First-principles data

tetragonal WO₃(001) covered by rhombohedral Y₂C(101̄4) by r2SCAN+rVV10 (remark: this method failed a lab check: work of separation) → work of separation 4.61 J/m²
Cmcm ZrSi2(001) on Ia-3 Y2O3(110) by r2SCAN+rVV10 (remark: this method failed a lab check: work of separation) → work of separation 1.47 J/m²
olivine-type Ca₂GeO₄(100) covered by hexagonal C(0001) by r2SCAN+rVV10 (remark: this method failed a lab check: work of separation) → work of separation 0.356 J/m²
Fm-3m Al(100) on P-62m NaO(10-10) by r2SCAN+rVV10 (remark: this method failed a lab check: work of separation) → work of separation 4.15 J/m²
tetragonal SrO₂(001) covered by cubic ZrN(100) by r2SCAN+rVV10 (remark: this method failed a lab check: work of separation) → work of separation 4.00 J/m²
cubic SrMg(100) covered by tetragonal MnIr(110) by r2SCAN+rVV10 → work of separation 2.86 J/m², shortest distance across the interface 2.56 Å, Φ(MnIr) − Φ(SrMg) 1.48 eV
orthorhombic SrHfO₃(010) covered by delafossite CuCrO₂(11̄02) by r2SCAN+rVV10 → work of separation 1.88 J/m², shortest distance across the interface 2.05 Å, dipole potential step across the interface 1.45 eV
rhombohedral Al₆Ge₅(112̄0) covered by fcc Cu(100) by r2SCAN+rVV10 (remark: this method failed a lab check: work of separation) → work of separation 2.59 J/m²